Computed values

| Formula | Symmetry | System | Theory | Remark | Result |
|---|---|---|---|---|---|
| FeSc$_{2}$RuTe$_{6}$ | Pm, #6 | - | r2SCAN+rVV10 | - | formation energy -0.72 eV per atom |
| Nb4Fe4Ru4Al3Ga | P-43m | - | MS-PBEl | doubtful: it includes the strain energy of another functional's geometry | formation energy -0.53 eV per atom |
| ZnAsSe2S | P-1 | - | r2SCAN+D3(BJ) | - | theoretical smallest direct gap 1.447 eV |
| Cs$_{3}$PuCl$_{7}$ | Cm, #8 | - | r2SCAN+U | - | theoretical least direct gap 1.29 eV; theoretical band gap with spin-orbit coupling 1.42 eV |
| MoPd$_{5}$Au$_{4}$ | P4/mmm, #123 | - | r2SCAN | - | interband ε2 (0.5 eV) 76; interband ε2 (0.75 eV) 71; interband ε2 (1 eV) 42; interband ε2 (1.25 eV) 34; interband ε2 (1.5 eV) 26; interband ε2 (2 eV) 19 |
| GaAl$_{2}$N$_{3}$ | Cc, #9 | $\mathrm{Si_{Al}}$, site 4a: 0.5 0.08 0.5 | r2SCAN with HSE06 band edges | - | transition level above valence band (+1/0) 4.49 eV; transition level below conduction band (+1/0) 0.07 eV |
| Ca$_{0.5}$Pb$_{0.5}$SnO$_{3}$/La$_{0.5}$Y$_{0.5}$Ga$_{0.25}$Sc$_{0.75}$O$_{3}$ heterostructure, (001) orientation, at the in-plane lattice constant of SrTiO$_{3}$ | - | - | a dielectric-dependent hybrid with spin–orbit coupling | this method failed a lab check: barrier for electrons | electron barrier from the first layer into the second 2.111 eV |
| Hf(0001) (P6$_{3}$/mmc)/CaS(100) (Fm-3m) | - | - | r2SCAN+rVV10 with HSE06 band edges | this method failed a lab check: a barrier's change between two metals on one substrate | electron barrier 0.562 eV; hole barrier 2.83 eV |
| Au(BF$_{4}$)F | P4/n, #85 | - | r2SCAN | - | density 5.50 g/cm³ |
| Ti$_{2}$NbPd | P4/mmm, #123 | - | r2SCAN | - | bulk modulus 153 GPa |
| Fe3Pt2 | I4/mmm | - | r2SCAN | - | log moment slope with log volume 0.37; hydrostatic bulk modulus 206 GPa |
| Zr$_{3}$GaO | Cmcm, #63 | (132) slab | r2SCAN | - | work function 3.59 eV |
| SrBr2·H2O | Pnma | - | HSE06 | - | theoretical band gap 5.52 eV |
| amorphous Si63La37 oxynitride with 30% N | - | - | r2SCAN+rVV10 | a learned potential made the glass; this method failed its lab check; its conductivities tend to be low | Allen-Feldman thermal conductivity (600 K) 0.804 W/(m K) |
| LuScN$_{2}$ | R-3m, #166 | - | r2SCAN | - | energy above hull 22 meV/atom; cohesive energy 6.59 eV/atom; density 8.35 g/cm³ |
| Pt$_{8}$Si | I4/mmm, #139 | - | PBEsol | - | volume 14.7 Å³ per atom |